formula  symmetry  functional  magnetic moment [μB per formula unit]
Ta2VO6(AsO4)  Cm  DFT-r2SCAN  0.00
NbI₄Br  I4, tetragonal  r²SCAN+rVV10  0.00
Tl4BrCl3  Im-3m  r²SCAN+rVV10  0.00
AgCuGeF₆  P3̄1c, trigonal  DFT-r2SCAN  0.00